Calculated properties

Q: What does r2SCAN meta-GGA give for La2Ni3CuSi4 (P-4m2)?
A: The hull distance is 7 meV atom⁻¹, the E_coh per atom is 5.17 eV per atom, the density of states at the Fermi energy is 0.45 per eV per atom, the Sommerfeld constant without mass enhancement is 10.6 mJ/(mol K²) and the volumetric mass density is 6.42 g/cm^3.

Q: What does r2SCAN+rVV10 give for Ag2AlGeTe4 (Pmn21)?
A: The hull distance is 71 meV atom⁻¹, the E_coh per atom is 3.18 eV per atom, the density of states at the Fermi energy is 0.21 per eV per atom, the Sommerfeld constant without mass enhancement is 3.92 mJ/(mol K²), the volumetric mass density is 5.52 g/cm^3 and the formation enthalpy with spin-orbit coupling is -0.155 eV per atom.

Task: estimate the r2SCAN meta-GGA result for FeIrS4 (P21/c).
Answer: hull distance 82 meV atom⁻¹, E_coh per atom 4.37 eV per atom, density of states at the Fermi energy 0.54 per eV per atom, Sommerfeld constant without mass enhancement 7.56 mJ/(mol K²), volumetric mass density 7.30 g/cm^3 and formation enthalpy with spin-orbit coupling -0.434 eV per atom

Task: estimate the r2SCAN meta-GGA result for HfCr5P3 (P21/m).
Answer: hull distance 20 meV atom⁻¹, E_coh per atom 4.34 eV per atom, density of states at the Fermi energy 0.60 per eV per atom, Sommerfeld constant without mass enhancement 12.69 mJ/(mol K²), volumetric mass density 7.37 g/cm^3 and formation enthalpy with spin-orbit coupling -0.569 eV per atom

Q: What does r2SCAN meta-GGA give for Ca6ZnGa5 (Cmmm)?
A: The hull distance is 58 meV atom⁻¹, the E_coh per atom is 2.79 eV per atom, the density of states at the Fermi energy is 0.45 per eV per atom, the Sommerfeld constant without mass enhancement is 12.7 mJ/(mol K²) and the volumetric mass density is 3.73 g/cm^3.

Q: What does r2SCAN meta-GGA give for Ag12GaSn3 (P4/mmm)?
A: The hull distance is 45 meV atom⁻¹, the E_coh per atom is 2.90 eV per atom, the density of states at the Fermi energy is 0.29 per eV per atom, the Sommerfeld constant without mass enhancement is 10.7 mJ/(mol K²), the volumetric mass density is 9.72 g/cm^3 and the formation enthalpy with spin-orbit coupling is 0.043 eV per atom.

Task: estimate the r2SCAN meta-GGA result for parkerite (Ni3Bi2S2).
Answer: hull distance 0.0 meV atom⁻¹, E_coh per atom 3.81 eV per atom, density of states at the Fermi energy 0.29 per eV per atom, Sommerfeld constant without mass enhancement 4.83 mJ/(mol K²), volumetric mass density 8.48 g/cm^3 and formation enthalpy with spin-orbit coupling -0.289 eV per atom
When Ni3Bi2S2 (parkerite, Pmc21) is measured, the density is 8.4 g/cm³.

Task: estimate the r2SCAN meta-GGA result for ZrPt8Al2 (Immm).
Answer: hull distance 84 meV atom⁻¹, E_coh per atom 6.14 eV per atom, density of states at the Fermi energy 0.52 per eV per atom, Sommerfeld constant without mass enhancement 13.6 mJ/(mol K²), volumetric mass density 16.33 g/cm^3 and formation enthalpy with spin-orbit coupling -0.801 eV per atom

Q: What does r2SCAN meta-GGA give for HfMnB4 (Cmmm)?
A: The hull distance is 34 meV atom⁻¹, the E_coh per atom is 6.40 eV per atom, the density of states at the Fermi energy is 0.24 per eV per atom, the Sommerfeld constant without mass enhancement is 3.42 mJ/(mol K²), the volumetric mass density is 8.74 g/cm^3 and the formation enthalpy with spin-orbit coupling is -0.668 eV per atom.

Q: What does r2SCAN meta-GGA give for WNi2Pt6 (C2/m)?
A: The hull distance is 30 meV atom⁻¹, the E_coh per atom is 5.89 eV per atom, the density of states at the Fermi energy is 0.82 per eV per atom, the Sommerfeld constant without mass enhancement is 17.37 mJ/(mol K²), the volumetric mass density is 19.02 g/cm^3 and the formation enthalpy with spin-orbit coupling is -0.171 eV per atom.

Q: What does r2SCAN meta-GGA give for Ag3Sc2GeSe6 (C2/m)?
A: The hull distance is 79 meV atom⁻¹, the E_coh per atom is 3.85 eV per atom, the density of states at the Fermi energy is 0.21 per eV per atom, the Sommerfeld constant without mass enhancement is 6.0 mJ/(mol K²) and the volumetric mass density is 6.12 g/cm^3.

Q: What does r2SCAN meta-GGA give for Pd6PtAu5 (Immm)?
A: The hull distance is 30 meV atom⁻¹, the E_coh per atom is 4.02 eV per atom, the density of states at the Fermi energy is 0.91 per eV per atom, the Sommerfeld constant without mass enhancement is 25.7 mJ/(mol K²), the volumetric mass density is 15.75 g/cm^3 and the formation enthalpy with spin-orbit coupling is -0.081 eV per atom.